First-principles data

| crystal | symmetry | system | theory | remark | result |
|---|---|---|---|---|---|
| PdFe | Pm-3m | on the lattice of CoFe | GGA-PBEsol | without LO-TO splitting | top zone-centre optical mode 282 cm^-1 |
| AsN2SbTi4 | #187 | - | r²SCAN | - | rigidity modulus 75.9 GPa; Young's modulus (Y) 198 GPa; Poisson's ratio σ 0.31; theoretical density 6.32 g/cm3; incompressibility K 172 GPa; universal anisotropy factor AU 0.87 |
| BaGe2 | #164 | cell parameters taken from BaSi2 | SCAN | - | mean density of states in a window of roughly ±0.2 eV centred on EF 0.122 states/eV per atom |
| MgGa2TiO6 | R3 | - | r²SCAN | - | highest longitudinal piezoelectric constant e 0.80 C m⁻²; highest longitudinal piezoelectric charge constant d 5.3 pC/N; max. shear d coefficient 12.1 pC/N; absolute value of the hydrostatic piezoelectric charge coefficient 0.7 pC/N; largest longitudinal piezoelectric voltage constant 32.9 mV m/N; highest thickness coupling coefficient k_t² 1.2 % |